parakeldyshite (Na2ZrSi2O7) (P-1), (110)-oriented surface, outermost layer O, subsurface Na, from the bulk band edges by HSE => surface electron affinity 0.70 eV
ordered ZnTe0.5Se0.5 (P-4m2), (100)-oriented surface, outermost layer ZnSe, subsurface ZnTe, from the bulk band edges by r2SCAN+rVV10 => surface electron affinity 4.02 eV
B1 Ba1 F3 O1 (P21/c), (010)-oriented surface, outermost layer F, subsurface Ba, from the bulk band edges by HSE => surface electron affinity -0.28 eV
MgSO4 (Pnma), (110) surface, ending in O over O, from the bulk band edges by HSE => surface electron affinity 1.71 eV
O8 Si1 Sr1 V2 (P-3), (10-10)-oriented surface, 9.2-Å-thick slab by HISS => surface electron affinity 4.65 eV
ordered Cd0.5Hg0.5S (R3m), (11-20)-oriented surface, 6.2-Å-thick slab by GGA-PBEsol => surface electron affinity 4.42 eV
As4 Be1 Mg1 Sn2 (I-4), (001)-oriented surface, outermost layer half a layer of As, subsurface BeSn, from the bulk band edges by r2SCAN+rVV10 => surface electron affinity 4.43 eV
Ni2 O8 P2 Sr1 (P-1), (001)-oriented surface, outermost layer Sr, subsurface 2 O, from the bulk band edges by r2SCAN+U => surface electron affinity 1.11 eV
LaSi2P6 (Cmc21), (110) surface, ending in 2 P over SiP2, from the bulk band edges by r²SCAN => surface electron affinity 4.07 eV
Fe1 S1 Se1 (Pmn21), (101)-oriented surface, outermost layer Se, subsurface Fe, from the bulk band edges by r²SCAN => surface electron affinity 4.01 eV
CdZn4S2Te3 (R3m), (11-20) surface, 6.2 Å film by HSE => surface electron affinity 3.38 eV
Ga2 Si2 Sr1 (P-3m1), (11-20)-oriented surface, 8.4-Å-thick slab by HSE => surface electron affinity 3.05 eV
HfZrO4 (P-4m2), (001) surface, ending in O over Hf, from the bulk band edges by r²SCAN => surface electron affinity 3.48 eV
F2 Ni1 S6 (C2/m), (11-1)-oriented surface, outermost layer 2 S, subsurface F, from the bulk band edges by r2SCAN+rVV10 => surface electron affinity 4.60 eV
Au1 Ga1 O2 (R-3m), (01-15)-oriented surface, outermost layer half a layer of Au, subsurface O, from the bulk band edges by HSE => surface electron affinity 4.22 eV
cubic Ca2Sn (Fm-3m), (111)-oriented surface, 8.6-Å-thick slab by r²SCAN => surface electron affinity 2.00 eV